DFT results

KSbO3-type Os3Bi3O11 | r2SCAN | cell volume V (Z = 4) 818.0 Å³ | volume per atom 12.03 Å³
TaWCN in R3m | PBEsol | unit cell volume (hexagonal axes) 128.1 Å³ | number of formula units Z 3
PtZr2S2Se4 in P3m1 | LDA | cell volume V (9 atoms) 192.9 Å³
Mo3Ti5 in Cmmm | HSE06 | volume of the conventional unit cell 257.1 Å³ | number of formula units Z 2
Ni5Ta in Cmmm | HSE06 | cell volume 137.8 Å³ | number of formula units Z 2 | volume per atom 11.48 Å³
NaZn2InTe4 in I-4 | HSE06 | cell volume V (Z = 2) 530.2 Å³
MgCaB8 in Pmn2_1 | PET-OMat-S (machine-learned potential) | unit cell volume 188.8 Å³ | number of atoms in the cell 20
Ag15BiAl16Te8S24 in P1 | r²SCANh | cell volume V 1508 Å³ | number of formula units Z 1
face-centered cubic Rh | SevenNet-0 (machine-learned potential) | unit cell volume 57.03 Å³ | number of atoms in the cell 4 | volume per atom 14.26 Å³
Ir4Rh2Cr in C2/m | r2SCAN | cell volume V (42 atoms) 582.5 Å³ | volume per atom 13.87 Å³
AuScBa in P4/nmm | PET-OMAD-S (machine-learned potential) | unit cell volume (6 atoms) 173.0 Å³
CsOH in Pnma | r2SCAN | conventional cell volume 222.6 Å³ | number of atoms in the cell 12 | volume per atom 18.55 Å³
AgIr4La2Ge3 in P-4m2 | r2SCAN | conventional cell volume 190.6 Å³ | number of formula units Z 1
ZrS in P4/nmm | TM | volume of the conventional unit cell 70.66 Å³ | number of formula units Z 2
B2 NiAl in Pm-3m | PBEsol | unit cell volume 23.55 Å³ | number of formula units Z 1
NbBaKO4 in Cm | r2SCAN | unit cell volume (14 atoms) 219.9 Å³ | volume per atom 15.71 Å³
BiPd6Sc in P4/mmm | r2SCAN | cell volume V (Z = 1) 131.9 Å³ | volume per atom 16.49 Å³
BaCoUS3 in Cmcm | r2SCAN | unit cell volume (24 atoms) 554.6 Å³
MoBe35O36 in P3m1 | r²SCAN0 | unit cell volume 501.1 Å³ | number of formula units Z 1
CO2 in P4_2/mnm | HSE06+D3 (remark: doubtful: two programs disagree under rVV10) | conventional cell volume 90.62 Å³ | number of atoms in the cell 6
Mo4As5P in Cm | r2SCAN | unit cell volume 340.3 Å³ | number of formula units Z 2
Ni3Fe in I4/mmm | PBEsol | conventional cell volume (Z = 4) 169.5 Å³ | volume per atom 10.60 Å³
Ti4TaC2N3 in Immm | r2SCAN | cell volume V 199.2 Å³ | number of formula units Z 2
MnBaSe3 in C2/c | r²SCAN+rVV10 | unit cell volume 502.8 Å³ | number of atoms in the cell 20